{"formula": "scandium disilicide (ScSi2)", "sg": "Cmcm", "xc": "HSEsol", "conventional cell volume [Å³]": 194.6, "number of atoms in the cell": 12}
{"formula": "ordered W1.5Mo1.5Rh", "sg": "P-4m2", "xc": "r²SCAN", "conventional cell volume (8 atoms) [Å³]": 122.0}
{"formula": "CuZnF4", "sg": "I-4", "xc": "r²SCAN", "conventional cell volume [Å³]": 174.5, "number of formula units Z": 2, "volume per atom [Å³]": 14.54}
{"formula": "lutetium nickel aluminum germanide Lu3NiAl3Ge2", "sg": "P-62m", "xc": "r²SCAN", "conventional cell volume (Z = 1) [Å³]": 163.1, "volume per atom [Å³]": 18.12}